Computed values

hybrid DFT (HSE06) predicts that a randomly mixed alloy of Mo$_{0.889}$W$_{0.111}$Se$_{2}$ (P6$_{3}$/mmc, #194) has a band gap from the valence band maximum to the conduction band edge at K of 1.56 eV.